Q: What does r2SCAN+rVV10 give for Ag2ZnAuCl6 (P1)?
A: The net moment per formula unit is 0.00 μB.

Q: What does r²SCAN give for CrMnRu4 (Amm2)?
A: The net magnetic moment is 0.00 μB per formula unit.

Task: estimate the revPBE result for corundum-type Cr2O3 (remark: in its own antiferromagnetic order).
Answer: M_tot 0.00 μB per formula unit

Task: estimate the GGA-PBE result for NaB2F7 (C2/c).
Answer: M_tot 0.00 μB per formula unit

Q: What does revPBE give for Cu4O3 (I41/amd) (remark: in its own antiferromagnetic order)?
A: The total magnetic moment per formula unit is 0.00 μB.

Task: estimate the vdW-DF-cx result for LaCo2In2B (P4/mmm) (remark: another spin order may be lower).
Answer: total spin moment 1.42 μB/formula unit

Task: estimate the r²SCAN result for ZrSn3O8 (Pmn21).
Answer: magnetic moment 0.00 μB/formula unit

Q: What does r2SCAN+rVV10 give for Rb7Ce3EuGdS12 (P2) (remark: the magnetic order is undecided)?
A: The magnetic moment is 14.00 μB/formula unit.